Crystal & Symmetry & Theory & Result \\
\hline
Zn$_2$Ti$_3$O$_8$ & C2/m, No. 12 & DFT (r2SCAN) & hole effective mass m$_h$* at 19° from the (100) normal 1.3 mₑ; hole band mass in a direction inclined at 19° to [001] 2.5 mₑ; hole mass along the b-axis 6.0 mₑ \\
Ba$_3$MgRuIrO$_9$ & P-3m1, No. 164 & DFT (r2SCAN) & hole eff. mass (ab plane) 5.5 mₑ \\
W3MoTe4Se4 & P3m1 & r2SCAN+rVV10 & hole eff. mass (ab plane) 0.55 mₑ \\
Na$_2$Ba$_4$Ru$_2$O$_{11}$ & Amm2, No. 38 & DFT (r2SCAN) & effective hole mass parallel to a 3.6 mₑ; effective hole mass along the crystallographic c axis 5.8 mₑ; hole mass along the b-axis 38 mₑ \\
Rb$_3$PaU$_2$As$_6$ & C2/m, No. 12 & r2SCAN+rVV10 & effective hole mass parallel to a 1.7 mₑ; hole mass along the b-axis 1.7 mₑ; hole effective mass perpendicular to the ab plane 14 mₑ \\
ZnNi$_2$O$_4$ & Cm, No. 8 & r2SCAN+U & hole effective mass m$_h$* at 4° from the (100) normal 1.9 mₑ; hole mass along the b-axis 3.8 mₑ; hole band mass in a direction inclined at 4° to [001] 8.1 mₑ \\
Na$_6$BeS$_4$ & P6$_3$mc, No. 186 & DFT (r2SCAN) & hole eff. mass (ab plane) 4.2 mₑ; effective hole mass along the crystallographic c axis 0.66 mₑ \\
C2H10Ce2F10N2 & C2/c & r2SCAN+rVV10 & hole mass along the b-axis 14 mₑ; hole effective mass at 3° from the a axis 14 mₑ; valence-band hole effective mass at an angle of 3° to the reciprocal axis c* 19 mₑ \\
CmPN$_2$ & C2/c, No. 15 & DFT (r2SCAN) & hole mass along the b-axis 1.1 mₑ; effective hole mass 4° away from the [10−1] direction 1.2 mₑ; effective hole mass 6° away from the [101] direction 4.9 mₑ \\
Y$_3$Ga$_5$SnO$_{14}$ & P321, No. 150 & DFT (r2SCAN) & hole eff. mass (ab plane) 7.3 mₑ; effective hole mass along the crystallographic c axis 6.1 mₑ \\
CsGeVI$_6$ & C2, No. 5 & r2SCAN+U+rVV10 & hole effective mass at 2° from the a axis 1.1 mₑ; hole mass along the b-axis 1.8 mₑ; valence-band hole effective mass at an angle of 2° to the reciprocal axis c* 9.1 mₑ \\
BeB$_2$C$_2$ & Pmmn, No. 59 & DFT (r2SCAN) & effective hole mass parallel to a 0.46 mₑ; effective hole mass along the crystallographic c axis 0.52 mₑ; hole mass along the b-axis 44 mₑ \\
Ag$_3$NbS$_4$ & Pmn2$_1$, No. 31 & DFT (r2SCAN) & hole mass along the b-axis 0.73 mₑ; effective hole mass parallel to a 1.1 mₑ; effective hole mass along the crystallographic c axis 1.3 mₑ \\
Sr$_3$AsP & P2$_1$/c, No. 14 & r2SCAN+rVV10 & hole mass along the b-axis 1.2 mₑ; hole band mass in a direction inclined at 2° to [001] 1.6 mₑ; hole effective mass m$_h$* at 2° from the (100) normal 22 mₑ \\
Na(O$_2$)F$_2$ & P-1, No. 2 & r2SCAN+rVV10 & effective hole mass 8° away from the [10−1] direction 0.79 mₑ; effective mass of holes at 4° to the b-axis 34 mₑ \\
GdDyCu$_2$O$_2$S$_2$ & P4mm, No. 99 & DFT (r2SCAN) & hole eff. mass (ab plane) 0.89 mₑ; effective hole mass along the crystallographic c axis 3.8 mₑ \\